Simulation summary

- Os(0001) (P6$_{3}$/mmc) with a ScRh$_{3}$(111) (Pm$\bar{3}$m) overlayer: r2SCAN+rVV10 work of separation 5.57 J/m², shortest distance across 2.64 Å, contact potential -1.12 eV
- η-Ta$_{2}$N$_{3}$: r²SCAN formation energy -1.24 eV/atom
- Ba$_{2}$Mn$_{2}$As$_{2}$O (#12), sulfur dopant on an oxygen site (S$_{\mathrm{O}}$), on 1 of 4 sublattice sites: r2SCAN+rVV10 net spin moment of the cell 0.000 μB, largest spin moment on one atom 3.968 μB
- Y6SbP3S2 (C2/m): r²SCAN states at Fermi level with spin-orbit coupling 0.28 per eV per atom
- Li4TiO4 (Cmcm), holes: r2SCAN with spin–orbit coupling Seebeck coefficient at 300 K (doping 1e+18 per cm³) 800 μV/K, Seebeck coefficient at 300 K (doping 1e+19 per cm³) 601 μV/K, Seebeck coefficient at 300 K (doping 1e+20 per cm³) 404 μV/K, Seebeck coefficient at 300 K (doping 1e+21 per cm³) 211 μV/K
- BSe (#42): r2SCAN+rVV10 computed band gap 2.09 eV
- TiW (Pmmn): r²SCAN mean Bader basin volume (Ti) 11.2 Å³, mean Bader basin volume (W) 21.2 Å³
- SrV$_{3}$O$_{7}$ (#62): r2SCAN+U rms displacement along one axis at 0 K (Sr) 0.043 Å, rms displacement along one axis at 0 K (V) 0.039 Å, rms displacement along one axis at 0 K (O) 0.061 Å
- LaCuOS(001) (P4/nmm) with a NiTe$_{2}$(0001) (P$\bar{3}$m1) overlayer: r2SCAN+rVV10 (remark: this method failed a lab check: work of separation) work of separation 0.873 J/m²
- YCoPdGe$_{2}$ (#119): r²SCAN field gradient Vzz (Pd) 0.75 ×10²¹ V/m², field gradient's asymmetry (Pd) 0.05, quadrupole coupling size (Pd) 11.9 MHz, highest NQR line (Pd) 3.58 MHz, field gradient Vzz (Ge) 5.84 ×10²¹ V/m², field gradient's asymmetry (Ge) 0.06
- Ti2Ni-type Hf$_{2}$Rh: r²SCAN electrons per atom (filled shells, Hf 5d) 2.9, band centre from the Fermi level (filled shells, Hf 5d) -2.32 eV, electrons per atom (filled shells, Rh 4d) 8.2, band centre from the Fermi level (filled shells, Rh 4d) -3.20 eV
- Ti$_{8}$N (#136): GGA-PBEsol volume 15.3 Å³/atom
- Fr$_{3}$AuPo (#176): r2SCAN+rVV10 electrons per atom (filled shells, Au 5d) 9.9, band centre from the Fermi level (filled shells, Au 5d) -4.19 eV, electrons per atom (filled shells, Po 6p) 5.3, band centre from the Fermi level (filled shells, Po 6p) -2.38 eV
- SrMgF$_{4}$ (#36), sulfur dopant on a fluorine site (S$_{\mathrm{F}}$), on the 4a site, fractional coordinates 0, 0.08, 0.57: r2SCAN with HSE06 band edges (remark: further charges may be stable) emission width at 300 K (electron capture at charge 0) 0.77 eV
- Ag$_{6}$Zn$_{6}$Bi (#71): r²SCAN states at the Fermi level per eV per atom of its element (Ag 4d) 0.029, states at the Fermi level per eV per atom of its element (Zn 3d) 0.005, states at the Fermi level per eV per atom of its element (Bi 6s) 0.023, states at the Fermi level per eV per atom of its element (Bi 6p) 0.36
- Sr$_{2}$NF (#227), fluorine vacancy defect (Vac$_{\mathrm{F}}$): r2SCAN with HSE06 band edges transition level above valence band (+1/0) 0.99 eV, transition level below conduction band (+1/0) 1.46 eV, transition level above valence band (0/-1) 2.09 eV, transition level below conduction band (0/-1) 0.36 eV